At the r2SCAN+rVV10 level, a tetragonal BaTe$_{3}$(100)/rhombohedral Bi$_{2}$Te$_{3}$(0001) junction shows a work of separation of 0.28 J/m², a shortest distance across of 3.39 Å and an interface dipole of 0.13 eV. At the r²SCAN level, HfNb$_{2}$C$_{3}$ (Immm) shows a wavelength (dip in reflectance) of 500 nm and a reflectance (dip in reflectance) of 30 %.